Calculated properties

Crystal	Space group	System	Method	Result
ZnRu6P4	#187	-	r2SCAN	field gradient Vzz (Zn) 0.46 ×10²¹ V/m²; field gradient's asymmetry (Zn) 0.00; quadrupole coupling size (Zn) 1.36 MHz; highest NQR line (Zn) 0.407 MHz
LaPd2Sb	R-3m	121Sb Mössbauer spectrum	r2SCAN	isomer shift against InSb (Sb) 2.23 mm/s; quadrupole coupling (Sb) 4.57 mm/s; field gradient Vzz (Sb) -10.4 ×10²¹ V/m²; field gradient's asymmetry (Sb) 0.00